Calculated properties

1. monoclinic HfO2 (P21/c), Mg on Hf's site next to Ta on Hf's site: HSE (remark: the host may rearrange around Mg_Hf–Ta_Hf(+1); shallow levels aren't counted) highest stable charge 1 e